| crystal | space group | theory | vibrational free energy F_vib at T = 50 K [meV atom⁻¹] | vibrational free energy F_vib at T = 100 K [meV atom⁻¹] | vibrational free energy F_vib at T = 200 K [meV atom⁻¹] | vibrational free energy F_vib at T = 298 K [meV atom⁻¹] | vibrational free energy F_vib at T = 600 K [meV atom⁻¹] | vibrational free energy F_vib at T = 1000 K [meV atom⁻¹] |
|---|---|---|---|---|---|---|---|---|
| MgSbF5 | P21/c, #14 | DFT-r2SCAN | 49 | 47 | 34 | 12 | -94 | -292 |
| AgIn2AsTe2 | I-4m2, #119 | r²SCAN+rVV10 | 19 | 11 | -19 | -61 | -233 | -521 |
| Ba3GeS5 | Pnma, #62 | r²SCAN+rVV10 | 30 | 25 | 3 | -29 | -172 | -420 |
| LaVGe3 | P63/mmc, #194 | DFT-r2SCAN | 30 | 27 | 8 | -22 | -156 | -393 |
| Heusler Pd2MnAl | Fm-3m | DFT-r2SCAN | 31 | 27 | 8 | -21 | -155 | -392 |
| Cu3PtO6 | R3, #146 | DFT-r2SCAN | 66 | 65 | 57 | 42 | -41 | -206 |
| Ta2FePtSn2 | I-42d, #122 | DFT-r2SCAN | 31 | 27 | 9 | -21 | -154 | -390 |
| BaSr2CaTe4 | P2/m, #10 | r²SCAN+rVV10 | 17 | 10 | -20 | -62 | -235 | -523 |
| NbS2Br2 | P-1 | r²SCAN+rVV10 | 39 | 35 | 18 | -10 | -136 | -360 |
| RbTbZnTe3 | Cmcm, #63 | r²SCAN+rVV10 | 17 | 8 | -23 | -66 | -242 | -536 |
| Sr2LaPtO6 | P21/c, #14 | DFT-r2SCAN | 51 | 49 | 35 | 13 | -93 | -291 |
| spinel Ni3S4 | - | DFT-r2SCAN | 47 | 46 | 35 | 15 | -86 | -278 |
| SnTe | Pnma | r²SCAN+rVV10 | 14 | 4 | -30 | -76 | -263 | -570 |
| NbO2 | P-1, #2 | DFT-r2SCAN | 68 | 67 | 59 | 44 | -38 | -202 |
| MgTiO3 | P-1, #2 | DFT-r2SCAN | 76 | 75 | 68 | 55 | -20 | -174 |
| BaCa2As2 | P-3m1, #164 | r²SCAN+rVV10 | 25 | 19 | -4 | -39 | -189 | -448 |
| ZnCoAl4O8 | F-43m, #216 | r²SCAN+U | 84 | 83 | 79 | 69 | 5 | -133 |
| zircon-type TmVO4 | - | DFT-r2SCAN | 72 | 70 | 61 | 44 | -44 | -213 |
| MoAl3 | C2/m, #12 | DFT-r2SCAN | 50 | 49 | 40 | 22 | -73 | -257 |
| CsHoSiS4 | P212121, #19 | r²SCAN+rVV10 | 40 | 36 | 17 | -12 | -141 | -369 |
| La5Sn3 | P63/mcm, #193 | DFT-r2SCAN | 14 | 5 | -28 | -73 | -256 | -559 |